r2SCAN+SOC run on S₂Se₂SiSr₂ [P2₁/m], holes finished: peak thermoelectric power factor per relaxation time at 300 K = 21 ×10¹⁰ W/(m K² s), peak thermoelectric power factor per relaxation time at 600 K = 39 ×10¹⁰ W/(m K² s), peak thermoelectric power factor per relaxation time at 900 K = 53 ×10¹⁰ W/(m K² s)
r2SCAN run on Ba₈Pt₄Sr [C2/m] finished: bulk modulus = 19 GPa